DFT results

According to DFT-r2SCAN, Pd<sub>2</sub>PtBi<sub>4</sub> (R-3m, rhombohedral) has a V<sub>zz</sub> at the Pd nucleus of -3.82 ×10²¹ V/m², an asymmetry parameter of the electric field gradient at Pd of 0.00, a magnitude of the Pd quadrupole coupling constant of 61.0 MHz and a highest Pd NQR frequency of 18.3 MHz. According to DFT-r2SCAN, Y3ScAl8 (R3m) has a volume-normalized absorption cross section of a small nanosphere in water (400–700 nm) of 13 μm²/μm³ and a volume-normalized absorption cross section of a small nanosphere in water (700–1350 nm) of 3.9 μm²/μm³. At the r2SCAN+rVV10 level, Fr<sub>2</sub>Mn<sub>3</sub>S<sub>4</sub> (Ibam, orthorhombic) shows an energy separation to the next valence band of the same spin of 0.02 eV. At the r2SCAN+U level, Sr<sub>4</sub>Mo<sub>3</sub>O<sub>10</sub> (Immm, orthorhombic) shows a Sr 4d partial density of states at the Fermi level per eV per Sr atom of 0.018, a Mo 4d partial density of states at the Fermi level per eV per Mo atom of 0.42 and an O 2p partial density of states at the Fermi level per eV per O atom of 0.060.